Calculated properties

Within r2SCAN, HgCdS2 (P3m1) is found to have a calculated smallest direct gap of 0.628 eV.
Eu4CaO5 (I4/m) was studied in r²SCAN+U, with Eu²⁺ and U = 5 eV, where its position of the lowest empty 4f level by r2SCAN+U equals 12.5 eV and its position of the highest filled 4f level by r2SCAN+U equals 2.3 eV.
Within r2SCAN, AgIr2W (P4/mmm) is found to have a bulk modulus of 231 GPa.
GaPN2 (P2_1) was studied in HSE06, where its calculated least direct gap equals 3.75 eV, its density equals 4.01 g/cm³ and its energy above competing phases equals 73 meV/atom.
Within HSE06@PBE, a MgPbSSe(11-20) slab (R3m) (4.0 Å thick film) is found to have a calculated smallest direct gap of 3.519 eV.
Na3AgS2 (Ibam) was studied in rev-vdW-DF2, where its formation energy equals -0.91 eV per atom.
Ti2Mg2K3F13 (I4/mmm) was studied in r²SCAN+U, where its net magnetic moment equals 0.00 μB per atom.
FeNa3O4 (Pmn2_1) was studied in r2SCAN, where its formation energy equals -1.58 eV per atom.
Within LDA, a slab cut parallel to the (100) plane of Zr3Si2 (around 11 angstroms thick, outermost silicon swapped out for carbon) is found to have a work function of 2.77 eV.
Within r2SCAN, a Li_i× center in Mg4Ca2AsN3 (Cm) (50-atom supercell, referenced to the pure elements) (remark: doubtful: it includes the strain energy of another functional's geometry) is found to have a formation energy of 0.82 eV.
Within r2SCAN, PdCsF3 (I4/mcm) is found to have a formation energy of -2.08 eV per atom.
Within PBEsol, RbN3 (P4/mmm) ((100)-plane biaxial strain: +3%) is found to have an energy relative to the unstrained cell of 5.427 meV/atom and a mean in-plane stress, positive in tension of 1.574 GPa.
Within r²SCAN+rVV10, w-BN (P63mc) is found to have a density of 3.50 g/cm³, an energy above competing phases of 42 meV/atom and a cohesive energy of 6.92 eV/atom. Measurements on it find a density of 3.48 g/cm³ (wurtzite, 300 K). Measurements on BN (phase not stated) find a cohesive energy of 1299 kJ/mol (heats of formation).
LaSeBr (P4/nmm) was studied in DD-r²SCANH with spin-orbit coupling, where its calculated band gap equals 3.74 eV.
Within r2SCAN, Pr2SiO4CN2 (P-1) (remark: 4f moments left out) is found to have a net magnetic moment of 0.00 μB per atom.
Within r²SCAN+U+rVV10, MnKF4 (C2/m) is found to have a calculated band gap of 2.49 eV.
Within r²SCAN+U, LiWF4 (P2/c) is found to have a density of 6.31 g/cm³.
AlB2N2P (I-4m2) (uniaxial [100] strain of -2.4%) was studied in PBEsol, where its volume equals 9.2 Å³ per atom.
Within GW (G0W0@PBE), rutile MgF2 (P4_2/mnm) is found to have a calculated band gap of 11.41 eV. Measurements on it find a band gap of 12.2 eV.
In substituting for Sn in KSn2Cl5 (I4/mcm) (12.5% In) was studied in HSE06, where its calculated widest gap near the Fermi level equals 1.490 eV, its calculated gap between filled and empty levels equals 1.308 eV, its net spin moment of the cell equals 1 μB and its largest spin moment on one atom equals 0.271 μB.
Zr2HfN3 (P-3m1) was studied in PBE, where its bulk modulus equals 253 GPa.
SnHfGe2O8 (C222) was studied in PBE, where its static dielectric constant equals 14.4.
Within PBEsol, L12 Pd3Ti is found to have a lowest optical phonon at the zone centre (negative if imaginary) of 143.8 cm⁻¹ and an electrons' mean free path at 300 K of 43.46 nm.
RhCoGe (Pnma) was studied in r2SCAN, where its largest atomic moment equals 1.30 μB, its magnetisation equals 0.45 T, its size of the spin polarisation at Fermi level equals 67 % and its lead of parallel spins over the best other order equals 13 meV per magnetic atom.